First-principles data

Task: estimate the CHGNet 0.3.0+D3(BJ) (machine-learned potential) result for PI₃ (phosphorus triiodide) in R3̄, rhombohedral.
Answer: unit cell volume (hexagonal axes) 904.6 Å³, number of formula units Z 6 and volume per atom 37.69 Å³

Q: What does HSE06 hybrid DFT give for GaAl₂BAs₄ in Pm, monoclinic?
A: The volume of the conventional unit cell is 162.9 Å³, the number of atoms in the cell is 8 and the volume per atom is 20.36 Å³.

Task: estimate the r2SCAN meta-GGA result for the lanthanum palladium silicide LaPd₂Si₂ in I4/mmm, tetragonal.
Answer: cell volume V 182.9 Å³, number of atoms in the cell 10 and volume per atom 18.29 Å³

Q: What does MACE-MPA-0 (machine-learned potential) give for the copper indium tin selenide CuInSnSe₄ in Imma, orthorhombic?
A: The unit cell volume (28 atoms) is 694.5 Å³.

Q: What does SevenNet-0 (machine-learned potential) give for cubic RbGeBr3 in Pm-3m?
A: The volume of the conventional unit cell (5 atoms) is 169.9 Å³ and the volume per atom is 33.99 Å³.

Q: What does DFT (PBE) give for PdSe in P42/mbc?
A: The unit cell volume is 985.0 Å³, the number of atoms in the cell is 48 and the volume per atom is 20.52 Å³.

Task: estimate the r2SCAN meta-GGA result for Ag₂B₂TeS₂Se in C2, monoclinic.
Answer: unit cell volume (16 atoms) 296.4 Å³

Q: What does r2SCAN+SOC give for Hf₄C₃N in Cmmm, orthorhombic?
A: The volume of the unit cell is 195.8 Å³ and the number of atoms in the cell is 16.

Task: estimate the PET-OMAD-S (machine-learned potential) result for intermetallic W₃Mo₂ in Fmmm, orthorhombic.
Answer: cell volume V 311.3 Å³, number of atoms in the cell 20 and volume per atom 15.56 Å³

Q: What does r2SCAN meta-GGA give for intermetallic Sr₂Ni₃ in Cmce, orthorhombic?
A: The conventional cell volume (Z = 4) is 400.7 Å³ and the volume per atom is 20.04 Å³.

Q: What does r2SCAN meta-GGA give for Ca6Ag5Bi in Immm?
A: The unit cell volume is 622.8 Å³ and the number of atoms in the cell is 24.

Task: estimate the r2SCAN meta-GGA result for CaZrSe₃ (calcium zirconium selenide) in C2/m, monoclinic.
Answer: unit-cell volume 2289 Å³, number of atoms in the cell 80 and volume per atom 28.61 Å³

Q: What does r2SCAN+U+rVV10 give for TlCaCrCl6 in P-31c?
A: The volume of the unit cell is 512.1 Å³ and the number of formula units Z is 2.

Task: estimate the r2SCAN meta-GGA result for the titanium chromium gallium carbide TiCrGaC in P3̄m1, trigonal.
Answer: unit-cell volume 103.0 Å³ and number of formula units Z 2

Q: What does r2SCAN+U give for the manganese vanadium oxide Mn₂VO₅ in C2/c, monoclinic?
A: The unit cell volume is 393.9 Å³ and the number of formula units Z is 4.

Task: estimate the HSE06 hybrid DFT result for the calcium magnesium copper arsenide Ca₃Mg₂Cu₂As₄ in P3̄m1, trigonal.
Answer: cell volume V 236.5 Å³ and number of formula units Z 1

Task: estimate the r2SCANh result for the lithium magnesium manganese nitride Li₂₇Mg₆Mn₅N₂₂ in P1, triclinic.
Answer: unit-cell volume (Z = 1) 591.0 Å³

Task: estimate the r2SCAN+U result for MnGeF4 in C2/c.
Answer: unit cell volume (24 atoms) 328.1 Å³

Q: What does HSE06 hybrid DFT give for intermetallic SrPt₃Ga₂ in P6/mmm, hexagonal?
A: The volume of the unit cell (6 atoms) is 110.5 Å³.

Task: estimate the DFT (PBE) result for MgPbSSe in R3m.
Answer: volume of the unit cell (hexagonal axes) 286.3 Å³, number of atoms in the cell 12 and volume per atom 23.86 Å³

Q: What does DFT-LDA give for intermetallic Mg₆GaAl in P4/mmm, tetragonal?
A: The unit cell volume (8 atoms) is 158.4 Å³.

Task: estimate the r2SCAN+rVV10 result for intermetallic La₃Pt₃Bi₄ in I4̄3d, cubic.
Answer: unit cell volume (40 atoms) 1052 Å³

Task: estimate the PET-OMAD-S (machine-learned potential) result for the hafnium zirconium carbide Hf₃ZrC₄ in Pm3̄m, cubic.
Answer: conventional cell volume 98.94 Å³ and number of formula units Z 1

Q: What does DFT (PBEsol) give for In3P2As in Immm?
A: The unit-cell volume (Z = 2) is 253.2 Å³ and the volume per atom is 21.10 Å³.